Computed values

When Rh$_2$PtSn$_2$ [Cmc2$_1$] is calculated with r2SCAN, the bulk modulus B$_0$ is 161 GPa.

We ran r²SCAN+rVV10 shifted to the HSE06 gap on RbKAgBr3 [P21/m] and found that its direct optical absorption onset E$_{onset}$ at 1 μm⁻¹ is 3.81 eV, its calculated absorption threshold measured from the band-gap energy is 0.03 eV, its direct optical absorption onset E$_{onset}$ at 10 μm⁻¹ is 4.12 eV, its linear absorption coefficient (direct transitions, 589 nm) is 0.00 per μm and its ideal PCE at 0.5 μm absorber thickness (direct transitions only) is 0.2 %.